DFT results

Compound; Space group; System; Functional; S (undoped, T = 300 K) [uV/K]
orthorhombic Sn3Ge; Pna21; temperature: 300, bands: hse06; Boltzmann transport at a constant relaxation time (r2SCAN's bands fitted to HSE06's, with spin-orbit coupling); -71